DFT results

compound, space group, functional, result
Mo2Al3B2, Cmmm, PBEsol, unit cell volume (Z = 2) 168.4 Å³
PbCaTi2O6, Cmcm, PBEsol, conventional cell volume (40 atoms) 463.7 Å³; volume per atom 11.59 Å³
Si12AsN15, P3, HSE06, unit-cell volume 301.8 Å³; number of atoms in the cell 28; volume per atom 10.78 Å³
GeMn2F6, P-31m, MACE-MPA-0 (machine-learned potential), volume of the unit cell 134.3 Å³; number of atoms in the cell 9
Si2Ge3C, Cm, PBEsol, unit cell volume (12 atoms) 207.7 Å³; volume per atom 17.31 Å³
Zn2AgLiPd2Ba2, Pm, PET-OMat-S (machine-learned potential), conventional cell volume (8 atoms) 203.3 Å³
Zn5Se2Te3, R3m, MACE-MPA-0+D3(BJ) (machine-learned potential), cell volume V (hexagonal axes) 787.3 Å³; number of atoms in the cell 30
Cu2K3F7, I4/mmm, r²SCAN, conventional cell volume 341.0 Å³; number of atoms in the cell 24
Pb3Si3N8, Pm, optB88-vdW, unit cell volume (14 atoms) 198.9 Å³
ZnCuMnP2, Pmc2_1, r2SCAN+rVV10, conventional cell volume 310.6 Å³; number of atoms in the cell 20
CdGePAs, R3m, optB88-vdW, unit-cell volume (hexagonal axes) 310.3 Å³; number of atoms in the cell 12
SnCdP2, P3m1, PBE, unit cell volume 106.4 Å³; number of atoms in the cell 4
Zn2Pt2LaSr, P-3m1, LDA, unit cell volume (6 atoms) 128.7 Å³
Li3As, Fm-3m, PBEsol, cell volume (Z = 4) 224.5 Å³; volume per atom 14.03 Å³
InPd4Ge, P-6m2, PBE, unit cell volume 97.42 Å³; number of formula units Z 1
B1 VC, -, LDA, unit cell volume 68.34 Å³; number of atoms in the cell 8